r2SCAN+rVV10 gives C20H18CdN2O10 [P-1] a volume of 9.7 Å³/atom.
DFT-r2SCAN predicts that La2NiAu3Al4 [P-4m2] has an interband ε2 (0.5 eV) of 66, an interband ε2 (0.75 eV) of 39, an interband ε2 (1 eV) of 31, an interband ε2 (1.25 eV) of 22, an interband ε2 (1.5 eV) of 16 and an interband ε2 (2 eV) of 13.
r2SCAN+rVV10 gives Ba4Zn3 [I4/mmm] a states at the Fermi level per eV per atom of its element (Ba 5d) of 0.82 and a states at the Fermi level per eV per atom of its element (Zn 3d) of 0.005.
DFT-HSE06 gives Ta2WCu [Fm-3m] a density of states within about 0.2 eV of the Fermi level of 0.640 states/eV per atom and a mean Fermi velocity of 3.608 10⁵ m/s.
r2SCAN+rVV10 predicts that Ba2TiSe3S [Immm] has an elastic constant (C44) of 20.8 GPa, an elastic constant (C55) of 19.0 GPa and an elastic constant (C66) of 35.2 GPa.
DFT-PBEsol gives calcium acetylide [I4/mmm] (+3% equibiaxial strain in (001)) a mean electron effective mass of 0.45 m_e.
r2SCAN+rVV10 gives Tl3AsSe4 [Pnma] an electrons per atom (filled shells, Tl 6s) of 1.9, a band centre from the valence band top (filled shells, Tl 6s) of -4.44 eV, an electrons per atom (filled shells, Tl 6p) of 1.0, an electrons per atom (filled shells, As 4s) of 1.5, a band centre from the valence band top (filled shells, As 4s) of -12.48 eV and an electrons per atom (filled shells, As 4p) of 2.9.
DFT-r2SCAN gives Ti5Co6Zn [Immm] a mean Bader basin volume (Ti) of 9.6 Å³, a mean Bader basin volume (Co) of 15.7 Å³ and a mean Bader basin volume (Zn) of 13.1 Å³.
r2SCAN + SOC gives ordered SrTe0.8S0.2 [I4/mmm] a r2SCAN gap with the coupling of 1.83 eV.
DFT-r2SCAN gives LaY2Co6 [P6/mmm] a nearest neighbours (Co–Co) of 2.22 Å, a nearest neighbours (Y–Co) of 3.06 Å and a nearest neighbours (La–Co) of 3.08 Å.
When Zn2TiO4 (Fd-3m) is measured, the refractive index is 2.17 (at 589 nm). HSE06+BSE predicts that zinc orthotitanate [Fd-3m] has a binding energy of the lowest direct exciton of 0.869 eV, an energy of the lowest bright exciton of 4.592 eV and a refractive index at 589 nm with excitons of 2.128.
DFT-PBEsol predicts that KZnSH [R-3m] has a lowest optical phonon at the zone centre (negative if imaginary) of 60.14 cm⁻¹, a mean electronic relative permittivity of 4.352, a long-wavelength refractive index (mean over directions) of 2.086 and a birefringence (extraordinary less ordinary index) of -0.200.